Calculated properties

| Crystal | Symmetry | Theory | Isochoric heat capacity (50 K) [J/(mol K)] | Isochoric heat capacity (100 K) [J/(mol K)] | Isochoric heat capacity (200 K) [J/(mol K)] | Isochoric heat capacity (298 K) [J/(mol K)] | Isochoric heat capacity (600 K) [J/(mol K)] | Isochoric heat capacity (1000 K) [J/(mol K)] |
|---|---|---|---|---|---|---|---|---|
| Tb7MnBr12 | R-3 | r2SCAN+rVV10 | 252 | 402 | 470 | 486 | 496 | 498 |
| Ba2OSe | Pnma | r2SCAN+rVV10 | 44.4 | 71.6 | 89.6 | 94.8 | 98.4 | 99.2 |
| MgNiO₃ | No. 148 | r2SCAN+U | 4.0 | 20.5 | 60.5 | 85.5 | 112.5 | 120.0 |
| Bi₂Ti₄O₁₁ | No. 15 | DFT (r2SCAN) | 56 | 136 | 262 | 326 | 394 | 413 |